Calculated properties

| formula | space group | system | method | remark | result |
|---|---|---|---|---|---|
| AlHf3 | Pm-3n, cubic | - | PET-MAD-S 1.6 (machine-learned potential) | - | volume 21 Å³ per atom |
| Al2InGaTe2SeS | Cm | - | OFR2 | - | theoretical band gap 1.2 eV |
| Zr4ZnGa | P4/mcc | - | r²SCAN | - | bulk modulus 106 GPa |
| barium aluminum tantalate | R-3m, rhombohedral | T = 300 K | r²SCAN | - | lattice thermal conductivity within one 100 nm grain (a) 3.3 W/(m K); lattice thermal conductivity within one 100 nm grain (b) 3.3 W/(m K); lattice thermal conductivity within one 100 nm grain (c) 3.8 W/(m K) |
| BiO8P2Tl3 | P-3m1, trigonal | - | r2SCAN shifted to the HSE06 gap + SOC | - | refractive index at long wavelengths 2.04; electronic permittivity 4.17; refractive index at 589 nm 2.11; birefringence at long wavelengths 0.013; birefringence at 589 nm 0.016; Abbe number 21 |
| PdPt4Zn | P-1, triclinic | - | r²SCAN | - | formation energy -0.2 eV per atom |
| Pt2MnAl | P4/mmm | - | r²SCAN | - | reflectance (450 nm) 53 %; reflectance (550 nm) 54 %; reflectance (633 nm) 58 %; reflectance (650 nm) 59 % |
| CeRb2S4Th | P2/m, monoclinic | - | r2SCAN+rVV10 | - | states at Fermi level with spin-orbit coupling 0.63 per eV per atom |
| Na3NpO6Sr2 | C2/m, monoclinic | - | r²SCAN | - | site moments (Np) 1.83 μB |
| AcCs2LaSe4 | P2/m, monoclinic | - | SevenNet-l3i5 (machine-learned potential) | - | bulk modulus 27 GPa |
| ZrGe2N4 | R3m | - | PET-OMAD-S+D3(BJ) (machine-learned potential) | - | formation energy -0.6 eV per atom |
| ClF5Pb2 | I4mm, tetragonal | - | MS2 | doubtful: it includes the strain energy of another functional's geometry | energy of mixing from PbF3 and PbCl3 in the Fm-3m structure -5.517 meV/atom |